LiNiAlBr₆ in C2
functional: r²SCAN
conventional cell volume (Z = 2): 462.4 Å³
volume per atom: 25.69 Å³

Ba2ZnSe3 in Pnma
functional: r2SCAN+rVV10
conventional cell volume: 709.2 Å³
number of formula units Z: 4